r²SCAN+rVV10 predicts that Ba5 I2 O9 Ru2 in P6₃/mmc, No. 194 has a conventional cell volume of 792.0 Å³ and a number of formula units Z of 2.
DFT (r2SCAN) predicts that cobalt aluminum germanide (Co₂Al₂Ge) in P-3m1, No. 164 has a conventional cell volume (Z = 1) of 66.11 Å³.
DFT (r2SCAN) predicts that cubic Laves phase YAl₂ has a conventional cell volume of 483.6 Å³ and a number of formula units Z of 8.
r²SCAN+rVV10 predicts that Ti5Fe4Rh in P4/mmm (remark: doubtful) has a conventional cell volume of 133.0 Å³ and a number of formula units Z of 1.
DFT (r2SCAN) gives intermetallic V₂MnFe in P4/mmm, No. 123 a conventional cell volume (Z = 1) of 52.92 Å³.
r²SCAN+rVV10 predicts that rubidium vanadium sulfide (RbVS₂) in C2/c, No. 15 has a conventional cell volume (Z = 8) of 871.0 Å³ and a volume per atom of 27.22 Å³.
DFT-PBE predicts that hexagonal close-packed Lu has a conventional cell volume of 58.00 Å³ and a number of atoms in the cell of 2.
DFT (r2SCAN) gives zirconium tungsten nitride (Zr₂WN₃) in Immm, No. 71 a conventional cell volume of 136.2 Å³ and a number of formula units Z of 2.
DFT (r2SCAN) gives Cu1 Mn1 P4 Si2 in I-4, No. 82 a conventional cell volume of 297.3 Å³ and a number of formula units Z of 2.
DFT (r2SCAN) gives intermetallic Cr₃Ni₃Pd in Cmcm, No. 63 a conventional cell volume (Z = 4) of 343.3 Å³ and a volume per atom of 12.26 Å³.
r²SCAN+rVV10 gives gallium niobium tungsten sulfide (GaNbWS₅) in P1, No. 1 a conventional cell volume (80 atoms) of 1559 Å³.
hybrid DFT (HSE06) gives Cd4 S3 Se2 Zn1 in Cm, No. 8 a conventional cell volume of 511.3 Å³ and a number of formula units Z of 2.